Computed values

Q: What does r2SCAN give for Ba3Pt2O7 in Cc?
A: The volume of the unit cell is 1557 Å³ and the number of formula units Z is 8.

Task: estimate the r2SCAN result for CoNi15Ge4 in P4/mmm.
Answer: volume of the unit cell 219.2 Å³ and number of formula units Z 1

Task: estimate the PBEsol result for rock-salt aluminum nitride.
Answer: volume of the unit cell (Z = 4) 66.17 Å³

Task: estimate the PBEsol result for HfTiSi2 in Pmc2_1.
Answer: volume of the unit cell 126.2 Å³ and number of formula units Z 2

Q: What does PBEsol give for MoIr5Al4 in P4/mmm?
A: The volume of the unit cell (Z = 1) is 135.9 Å³.

Q: What does r2SCAN give for copper cobaltite in I4_1/amd?
A: The volume of the unit cell is 256.8 Å³ and the number of formula units Z is 4.

Q: What does PBEsol give for MgCd2Zn2O5 in Cc?
A: The volume of the unit cell is 536.4 Å³ and the number of formula units Z is 4.

Q: What does EAM (force field) give for PdNiAg2 in Pmmm?
A: The volume of the unit cell (4 atoms) is 60.52 Å³.

Task: estimate the SevenNet-0+D3(BJ) (machine-learned potential) result for beta-gallium(III) nitride.
Answer: volume of the unit cell (Z = 4) 92.15 Å³

Q: What does r²SCAN+rVV10 give for PdZrF8 in Pmn2_1?
A: The volume of the unit cell is 967.2 Å³, the number of atoms in the cell is 80 and the volume per atom is 12.09 Å³.

Task: estimate the PET-OMAD-S (machine-learned potential) result for Ga5Sc3N8 in P3m1.
Answer: volume of the unit cell 198.6 Å³ and number of formula units Z 1

Task: estimate the PBEsol result for BaCa3Si8 in R32.
Answer: volume of the unit cell (hexagonal axes) 790.1 Å³ and number of formula units Z 3

Task: estimate the PET-OMAD-S (machine-learned potential) result for AgCdSb in F-43m.
Answer: volume of the unit cell (12 atoms) 281.1 Å³

Task: estimate the HSE06 result for Cd4Zn2S3Te3 in Cm.
Answer: volume of the unit cell 671.1 Å³ and number of atoms in the cell 24

Q: What does r²SCAN+rVV10 give for Ca2TiSiO6 in Fm-3m?
A: The volume of the unit cell is 404.8 Å³ and the number of atoms in the cell is 40.

Q: What does r2SCAN give for CoZn in Pmma?
A: The volume of the unit cell is 48.04 Å³ and the number of atoms in the cell is 4.